At the MACE-MPA-0 (machine-learned potential) level, Ag1 Bi1 Sr1 [I41md] shows a lowest optical phonon frequency at Γ (imaginary shown as negative) of 29.95 1/cm.
At the PET-OMat-S (machine-learned potential) level, Co2 Ga3 Mn1 [P4/mmm] shows a lowest optical phonon frequency at Γ (imaginary shown as negative) of 101.9 1/cm.
According to PET-OMat-S (machine-learned potential), CrZnAl2 [I-4m2] has a lowest optical phonon frequency at Γ (imaginary shown as negative) of 175.3 1/cm.
At the PET-MAD-S 1.6 (machine-learned potential) level, As1 Bi2 Ca4 Cu2 Sb1 [Cm] shows a lowest optical phonon frequency at Γ (imaginary shown as negative) of 46.11 1/cm.